{"compound": "tetragonal MnNi₂Al₅", "space_group": "I4/mmm", "method": "r2SCAN meta-GGA", "log moment slope with log volume": 1.62, "hydrostatic bulk modulus [GPa]": 127}